Simulation summary

Hf₂Mn₃Ge₄ in Fmmm / DFT (r2SCAN) / energy above the hull (EAH): 107 meV atom⁻¹ / cohesive energy per atom: 4.56 eV per atom / DOS at EF: 0.33 per eV per atom / bare Sommerfeld coefficient: 7.11 mJ/(mol K²) / D_calc: 9.80 g/cm³ / E_form (SOC): -0.348 eV per atom
Co₂NiAl₄ in R-3m / DFT (r2SCAN) / energy above the hull (EAH): 78 meV atom⁻¹ / cohesive energy per atom: 4.54 eV per atom / DOS at EF: 0.38 per eV per atom / bare Sommerfeld coefficient: 6.23 mJ/(mol K²) / D_calc: 5.31 g/cm³
TiPt₉Ga₂ in P4/mmm / DFT (r2SCAN) / energy above the hull (EAH): 1 meV atom⁻¹ / cohesive energy per atom: 5.77 eV per atom / DOS at EF: 0.58 per eV per atom / bare Sommerfeld coefficient: 16.4 mJ/(mol K²) / D_calc: 17.96 g/cm³ / E_form (SOC): -0.615 eV per atom
Mg₂RhAu in P4/mmm / DFT (r2SCAN) / energy above the hull (EAH): 0.0 meV atom⁻¹ / cohesive energy per atom: 3.66 eV per atom / DOS at EF: 0.26 per eV per atom / bare Sommerfeld coefficient: 2.48 mJ/(mol K²) / D_calc: 9.09 g/cm³ / E_form (SOC): -0.594 eV per atom